First-principles data

* C32H26CoF6N4O6 [P-1]: r²SCAN+rVV10 conventional cell volume 723.0 Å³, number of formula units Z 1
* ZrTiN2 [R-3m]: PET-OMat-S (machine-learned potential) conventional cell volume (hexagonal axes) 130.8 Å³, number of formula units Z 3
* BaAlSi [P-6m2]: DFT (r2SCAN) conventional cell volume (Z = 1) 83.52 Å³
* body-centered cubic Na: CHGNet 0.3.0 (machine-learned potential) conventional cell volume (2 atoms) 74.64 Å³, volume per atom 37.32 Å³